Calculated properties

r2SCAN meta-GGA run on GaV4S8 (F-43m) finished: unit-cell volume = 916.8 Å³, number of formula units Z = 4
r2SCAN+SOC run on AlMo5 (Cmmm) finished: unit cell volume = 185.8 Å³, number of formula units Z = 2, volume per atom = 15.48 Å³
DFT-LDA run on Ge2In2STe4 (Cm) finished: cell volume (18 atoms) = 485.5 Å³
r2SCAN+rVV10 run on Cs6AgI5 (P-3m1) finished: conventional cell volume = 552.6 Å³, number of atoms in the cell = 12, volume per atom = 46.05 Å³
PET-MAD-S 1.6 (machine-learned potential) run on Sn2SiC (P3m1) finished: unit cell volume = 155.9 Å³, number of formula units Z = 2, volume per atom = 19.49 Å³
DFT (PBEsol) run on SnO2 (Fd-3m) finished: volume of the conventional unit cell (Z = 8) = 717.1 Å³
DFT (PBEsol) run on Sc3TiN4 (Pm-3m) finished: unit cell volume (8 atoms) = 84.69 Å³
DFT (PBEsol) run on Sr2MgP2 (Cmc2_1) finished: cell volume (Z = 4) = 522.8 Å³
LAK run on Bi2Ru2O7 pyrochlore finished: unit cell volume (88 atoms) = 1128 Å³, volume per atom = 12.82 Å³
DFT (PBEsol) run on cementite (Fe3C) (Pnma) finished: unit cell volume = 144.2 Å³, number of formula units Z = 4, volume per atom = 9.010 Å³
DFT (PBEsol) run on Ba2YAg3O6 (P4/mmm) finished: volume of the conventional unit cell = 201.0 Å³, number of atoms in the cell = 12
DFT (PBEsol) run on ZnPbF6 (R-3) finished: cell volume V (hexagonal axes, Z = 3) = 343.2 Å³
BEEF-vdW run on Cu2HgSiO4 (Pmn2_1) finished: unit cell volume = 205.1 Å³, number of atoms in the cell = 16
r2SCAN meta-GGA run on Ho2RhSi3 (P6_3/mmc) finished: volume of the unit cell (24 atoms) = 447.1 Å³
rVV10 run on GaAlS2Se (Cm) finished: cell volume V = 233.2 Å³, number of atoms in the cell = 10
r2SCAN+SOC run on YPd5Te (P4/mmm) finished: conventional cell volume (Z = 1) = 128.3 Å³
EAM (force field) run on Pt2CuAg5 (I4/mmm) finished: unit cell volume = 247.0 Å³, number of formula units Z = 2
AFQMC run on fluorite CaF2 finished: unit-cell volume (12 atoms) = 161.8 Å³
DFT (PBE) run on Zr3CN2 (C2/m) finished: unit-cell volume (24 atoms) = 298.8 Å³
r2SCAN meta-GGA run on Ca2LaCu (P4mm) finished: volume of the conventional unit cell (4 atoms) = 129.7 Å³
r2SCAN meta-GGA run on Ti4Al2CO (P-3m1) finished: cell volume (8 atoms) = 106.9 Å³
r2SCAN meta-GGA run on SnGe2 (C2/m) finished: unit-cell volume = 320.3 Å³, number of atoms in the cell = 12
DFT (PBE) run on Cs2HgSe (Fm-3m) finished: unit cell volume (16 atoms) = 674.2 Å³
PET-OMat-S (machine-learned potential) run on Cr2AuSe4 (Fd-3m) finished: unit cell volume = 1210 Å³, number of atoms in the cell = 56